Calculated properties

crystal & space group & functional & remark & result \\
\hline
Cs3Pb2CuCl9 & C2/m, monoclinic & r²SCAN+U+rVV10 & - & calculated minimum vertical gap between the valence and conduction bands 0.56 eV; calculated Eg (with SOC) 0.42 eV \\
AcSb5O12 & R-3m, rhombohedral & DFT-HSE06 & - & calculated minimum vertical gap between the valence and conduction bands 4.92 eV; calculated Eg (with SOC) 4.67 eV; calculated minimum direct band gap with spin-orbit coupling 4.90 eV \\
Mg2ZrB4O10 & Pc & DFT-HSE06 & - & calculated minimum vertical gap between the valence and conduction bands 5.58 eV \\
stannite-type Cu2CoSnS4 & - & DFT-HSE06 & - & calculated minimum vertical gap between the valence and conduction bands 1.57 eV; calculated Eg (with SOC) 1.52 eV \\
CsNb2PS10 & Pc, monoclinic & r²SCAN+rVV10 & - & calculated minimum vertical gap between the valence and conduction bands 1.73 eV \\
AcCoO3 & C2/c & r²SCAN+U & - & calculated minimum vertical gap between the valence and conduction bands 1.64 eV \\
C10H14O3S2 & P2_1, monoclinic & DFT-HSE06 & - & calculated minimum vertical gap between the valence and conduction bands 3.81 eV; calculated Eg (with SOC) 3.63 eV \\
K2(ClF4)(HF2) & P-1, triclinic & DFT-HSE06 & - & calculated minimum vertical gap between the valence and conduction bands 5.84 eV; calculated Eg (with SOC) 5.76 eV \\
La2ZnO4 & C2/m, monoclinic & DFT-HSE06 & - & calculated minimum vertical gap between the valence and conduction bands 4.67 eV; calculated Eg (with SOC) 4.63 eV \\
Er2SiBr2 & P-3m1, trigonal & DFT-HSE06 & 4f levels left out & calculated minimum vertical gap between the valence and conduction bands 0.76 eV \\
Sc2Ti2O7 & C2/m & DFT-HSE06 & - & calculated minimum vertical gap between the valence and conduction bands 4.38 eV \\
Ba2Pb2YCu3O8 & P222_1, orthorhombic & DFT-HSE06 & - & calculated minimum vertical gap between the valence and conduction bands 2.06 eV; calculated Eg (with SOC) 1.97 eV \\
CsKEu2Bi2 & P4mm, tetragonal & DFT-HSE06 & - & calculated minimum vertical gap between the valence and conduction bands 1.26 eV \\
KBaGdWO6 & F-43m & DFT-HSE06 & - & calculated minimum vertical gap between the valence and conduction bands 3.91 eV; calculated Eg (with SOC) 3.85 eV \\
LiTlSnBr6 & P-31c, trigonal & DFT-HSE06 & - & calculated minimum vertical gap between the valence and conduction bands 2.34 eV; calculated Eg (with SOC) 2.17 eV; calculated minimum direct band gap with spin-orbit coupling 2.29 eV \\
Ca7Mn(O2)8 & P1 & r²SCAN0 & - & calculated minimum vertical gap between the valence and conduction bands 6.13 eV; mass density 3.40 g/cm³; E_compound − E_competing phases 139 meV per atom \\
LaCuO3 & Pbcm, orthorhombic & DFT-HSE06 & - & calculated minimum vertical gap between the valence and conduction bands 2.63 eV; calculated Eg (with SOC) 2.37 eV \\
double perovskite Sr2AlNbO6 & - & r²SCAN+rVV10 & - & calculated minimum vertical gap between the valence and conduction bands 3.50 eV \\
LiAg2AsSe4 & I-4 & r²SCAN+rVV10 & - & calculated minimum vertical gap between the valence and conduction bands 0.71 eV \\
CH8BN & Pnma, orthorhombic & DFT-HSE06 & - & calculated minimum vertical gap between the valence and conduction bands 7.76 eV; calculated Eg (with SOC) 7.72 eV \\
RbLiCe2S4 & Cmcm & DFT-HSE06 & - & calculated minimum vertical gap between the valence and conduction bands 2.63 eV \\
C7H8AgN5O3 & P-1, triclinic & DFT-HSE06 & - & calculated minimum vertical gap between the valence and conduction bands 3.32 eV; calculated Eg (with SOC) 3.29 eV \\
Cs2CaP2O6 & R-3m, rhombohedral & DFT-HSE06 & - & calculated minimum vertical gap between the valence and conduction bands 7.22 eV; calculated Eg (with SOC) 6.61 eV \\
Ag2InSbS4 & Pmn21 & DFT-HSE06 & - & calculated minimum vertical gap between the valence and conduction bands 2.24 eV; calculated Eg (with SOC) 1.98 eV; calculated minimum direct band gap with spin-orbit coupling 2.21 eV \\